Simulation summary

orthorhombic NaCa4SiS4 (Pban, #50)
functional: HSE06
calculated least direct gap: 1.79 eV

monoclinic Ag4CuI5 (C2/m, #12)
functional: r2SCAN+rVV10, harmonic
lowest phonon among the waves that double the cell (negative if imaginary) by r2SCAN: 14 cm⁻¹
highest phonon at Γ without the LO shift by r2SCAN: 148 cm⁻¹
lowest optical phonon at Γ (negative if imaginary) by r2SCAN: 21 cm⁻¹
mean phonon frequency by r2SCAN: 79 cm⁻¹
zero-point energy by r2SCAN: 14.6 meV per atom
ratio of the lowest phonon gap's upper edge to its lower (1 if there is no gap) by r2SCAN: 1.05

monoclinic SrP3 (C2/m, #12), mobile holes (h⁺)
functional: HSE06+SOC
Seebeck coefficient at 300 K (doping 1e+18 per cm³): 563 μV/K
Seebeck coefficient at 300 K (doping 1e+19 per cm³): 366 μV/K
Seebeck coefficient at 300 K (doping 1e+20 per cm³): 176 μV/K
Seebeck coefficient at 300 K (doping 1e+21 per cm³): 32 μV/K

rhombohedral Sc2Pd2Sn (R-3m, #166), neutral missing Sn atom, supercell of 35 atoms
functional: r²SCAN
density of states within about 0.4 eV of the Fermi level: 0.392 states/eV per atom

trigonal Ca3Ga3TaSi2O14 (P321, #150)
functional: r2SCAN+SOC
valence spin splitting: 12 meV
conduction spin splitting: 2 meV
conduction spin splitting coefficient α: 0.07 eV Å

(010)-oriented orthorhombic Ba2Al6O11 surface (Pnnm, #58), terminated by Ba over 2 O, from the bulk band edges
functional: r²SCAN
surface ionization energy: 4.0 eV

tetragonal BaMgPt2In (I-4m2, #119)
functional: r²SCAN
volume: 23 Å³ per atom

tetragonal LaPbO2Br (I4mm, #107), (001) in-plane biaxial strain of -1%
functional: PBEsol
energy relative to the unstrained cell: 1.708 meV/atom
mean in-plane stress, positive in tension: -1.291 GPa

MgCd3(SeO3)4 (P-1)
functional: r²SCAN
bulk modulus: 49 GPa

alpha-Al2O3 (R-3c, #167), Na incorporated on the Al sublattice, optimal growth conditions for forming the defect
functional: r2SCAN with HSE06 band edges
remark: further charges may be stable
formation energy with Fermi level in mid gap: 0.52 eV

hexagonal Rb3Rh2Br9 (P6_3/mmc, #194)
functional: r2SCAN+rVV10
rms displacement at 298 K (Rb, c): 0.191 Å
rms displacement at 298 K (Rb, perpendicular to c): 0.177 Å
rms displacement at 298 K (Rh, c): 0.138 Å
rms displacement at 298 K (Rh, perpendicular to c): 0.118 Å
rms displacement at 298 K (Br, c): 0.167 Å
rms displacement at 298 K (Br, perpendicular to c): 0.154 Å

Mn3PSe8 (R-3m)
functional: r2SCAN+rVV10
elastic constant (C11): 132 GPa
elastic constant (C12): 24.9 GPa
elastic constant (C13): 13.7 GPa
elastic constant (C33): 34.8 GPa
elastic constant (C44): 8.4 GPa
elastic constant (C14): 1.2 GPa